Simulation summary

With r²SCAN, we obtain for HfTiCo₂Ir₂Ga₂ (No. 115) a magnetic moment per formula unit of 0.00 μB.